Simulation summary

| Formula | Symmetry | Method | ΔE(VB1–VB2) [eV] |
|---|---|---|---|
| HgCd4Cl8 | C2/m | r2SCAN+rVV10 | 2.27 |
| Sr3BiV3O12 | C2/m | r2SCAN | 0.01 |
| RbPbInCl6 | P-31c | r2SCAN+rVV10 | 0.00 |